Simulation summary

We ran r²SCAN on RuLaB (space group Pnma, orthorhombic) and found that its volume of the conventional unit cell is 235.4 Å³, its number of atoms in the cell is 12 and its volume per atom is 19.62 Å³.